First-principles data

| crystal | symmetry | system | method | remark | result | measured |
|---|---|---|---|---|---|---|
| 9R-BaIrO$_{3}$ | R$\bar{3}$m, No. 166 | - | HSE | - | maximum magnitude of the atomic-sphere moment μ(Ir) 0.37 μ_B; maximum magnitude of the atomic-sphere moment μ(O) 0.12 μ_B | - |
| RbLaF4 | Pnma | (100) surface, ending in half a plane of F over F | r²SCAN | - | γ$_{surf}$ 0.5 J/m² | - |
| MgPtIrO6 | P-31c | - | r²SCAN | - | K$_{0}$ 132 GPa | - |
| CrIr$_{3}$ | Pm$\bar{3}$m, No. 221 | Rh$_\text{Ir}$ defect, on 1 of 24 sublattice sites | r²SCAN | - | density of states within about 0.4 eV of the Fermi energy 0.716 states/eV per atom; spin polarization near the Fermi level 31.98 %; total spin magnetic moment of the cell 11.64 μ_B; largest atomic spin magnetic moment 2.463 μ_B | - |
| ZnSiO$_{3}$ | Pnma, No. 62 | - | PBE0 | - | E$_{form}$ -2.1 eV per atom | ZnSiO3 (phase not stated): formation enthalpy -1260 kJ/mol (298 K) |
| NaLi$_{2}$AgS$_{2}$ | Ibam, No. 72 | - | r²SCAN | - | nearest-neighbour Ag–S distance 2.38 Å; nearest-neighbour Li–S distance 2.47 Å; nearest-neighbour Na–S distance 2.78 Å | - |
| Sr$_{2}$ZnO$_{3}$ | Pnma, No. 62 | Li$_\text{Zn}$ defect, at the allowed chemical potentials that minimize its formation energy | r2SCAN with HSE06 band edges | - | defect formation energy of the +1 charge state for E$_{F}$ at the valence band edge 0.90 eV; defect formation energy of the 0 charge state for E$_{F}$ at the valence band edge 0.94 eV; defect formation energy of the -1 charge state for E$_{F}$ at the valence band edge 1.93 eV | - |
| Sc5Pd2Au | I4/mcm | neutral Sc-on-Au antisite, 32-atom cell | TASK | - | density of states within about 0.4 eV of the Fermi energy 0.871 states/eV per atom | - |
| NaTlCdF$_{6}$ | P4$_{2}$nm, No. 102 | - | r²SCAN | - | VB1–VB2 splitting 0.00 eV | - |
| amorphous Si50La29Ti21 oxide | - | - | r2SCAN+rVV10 | a learned potential made the glass | density ρ 3.996 g/cm³; Young's modulus of elasticity 81.5 GPa; average cation coordination number 5.24; average distance between bonded atoms 2.055 Å; formation energy -3.30 eV per atom | - |
| MgLa$_{2}$GeO$_{6}$ | R$\bar{3}$, No. 148 | Zr$_\text{La}$ defect, on 1 of 6 sublattice sites | HSE | - | calculated maximum bandgap in the neighbourhood of the Fermi energy 4.435 eV; calculated gap between the highest occupied and lowest unoccupied levels 1.236 eV; total spin magnetic moment of the cell 1 μ_B; largest atomic spin magnetic moment 0.705 μ_B | - |
| Cu7Ge | Fm-3m | - | r²SCAN | - | K$_{0}$ 154 GPa | - |